formula	symmetry	case	method	result
Pu$_2$OSeBr$_2$	No. 26	-	r2SCAN+rVV10	electron mass (along a) 8.6 m_e; electron mass (along c) 20 m_e
NaBaCu$_2$Sb$_2$	No. 164	spin-orbit: if heavy	the Boltzmann equation for a metal (on r2SCAN's electron-phonon coupling, with PBEsol's spin-orbit correction)	phonon-limited resistivity at 300 K in r2SCAN, with any correction for spin-orbit coupling 23.66 μΩ cm; phonon-limited resistivity at 300 K along the best direction 16.52 μΩ cm; ratio of the highest to the lowest resistivity by direction 10.58; mean free path of electrons at 300 K in r2SCAN, with any correction for spin-orbit coupling 11.2 nm; Drude lifetime of the electrons at 300 K in r2SCAN, with any correction for spin-orbit coupling 17.3 fs; resistivity at 300 K of a square wire 8 nm wide in r2SCAN, with any correction for spin-orbit coupling 30.8 μΩ cm
YAg$_3$In$_2$	No. 12	-	r2SCAN	absorption of a small sphere in water (400 to 700 nm) 18 μm²/μm³; absorption of a small sphere in water (700 to 1350 nm) 4.0 μm²/μm³
Ti3TaGa2C2	P3m1	-	r2SCAN	electrons per atom (filled shells, Ti 3d) 2.8; band centre from the Fermi level (filled shells, Ti 3d) -2.35 eV; electrons per atom (filled shells, Ta 5d) 3.9; band centre from the Fermi level (filled shells, Ta 5d) -3.19 eV; electrons per atom (filled shells, Ga 4s) 1.2; band centre from the Fermi level (filled shells, Ga 4s) -6.01 eV
Zr$_3$Ni$_2$RhAl$_3$	No. 189	-	r2SCAN	electrons per atom (filled shells, Zr 4d) 3.0; band centre from the Fermi level (filled shells, Zr 4d) -2.26 eV; electrons per atom (filled shells, Ni 3d) 8.8; band centre from the Fermi level (filled shells, Ni 3d) -2.34 eV; electrons per atom (filled shells, Rh 4d) 8.5; band centre from the Fermi level (filled shells, Rh 4d) -3.09 eV
Ba$_2$Pd$_2$In$_3$	No. 12	-	r2SCAN	states at the Fermi level 0.53 per eV per atom
CrSnGeO6	P42nm	-	r2SCAN with spin–orbit coupling	orbital moments (spins along c, Cr) -0.027 μB; orbital moments (spins along a, Cr) -0.032 μB
Cu$_2$HgGeSeS$_3$	No. 8	positive charge carriers (holes)	HSE06 with spin–orbit coupling	highest power factor over relaxation time (300 K) 14 ×10¹⁰ W/(m K² s); highest power factor over relaxation time (600 K) 42 ×10¹⁰ W/(m K² s); highest power factor over relaxation time (900 K) 71 ×10¹⁰ W/(m K² s)
BaCaBeSb$_2$	No. 36	under 2 GPa pressure	PET-MAD-S 1.6+D3(BJ) (machine-learned potential)	lowest optical phonon at the zone centre (negative if imaginary) 58.24 cm⁻¹
cobalt(II) telluride	No. 194	-	HSE06	computed band gap 0.00 eV
MgHgS2	Cm	-	r2SCAN	mean electron effective mass 0.20 m_e
Sr$_3$LaMn$_2$W$_2$O$_{12}$	No. 4	-	HSE06	sizes of the largest moments within atomic spheres (Mn) 4.18 μB; sizes of the largest moments within atomic spheres (W) 0.37 μB